DFT results

1. hexagonal ZnS (0001)A [4H polytype]/SrAgP (0001) interface: r2SCAN+rVV10 separation work 1.65 J/m², minimum distance across the interface d_min 2.36 Å, dipole-induced potential shift at the interface -0.01 eV
2. hexagonal Si₃N₄ (112̄0)/AlN (101̄0) interface: r2SCAN+rVV10 separation work 1.78 J/m², minimum distance across the interface d_min 1.60 Å, dipole-induced potential shift at the interface 2.76 eV
3. TaO₂ (110)/NbSe₂ (0001) interface: r2SCAN+rVV10 separation work 0.40 J/m², minimum distance across the interface d_min 2.75 Å, Φ(TaO₂) − Φ(NbSe₂) -1.64 eV
4. GdTaO₄ (010)/KCl (110) interface: r2SCAN+rVV10 separation work 0.399 J/m², minimum distance across the interface d_min 2.57 Å, dipole-induced potential shift at the interface 1.40 eV